- chalcopyrite zinc tin nitride, substitutional Sb on the Sn site: HSE donor level (+1/0) above E_v 1.17 eV, donor level (+1/0) below E_c 0.00 eV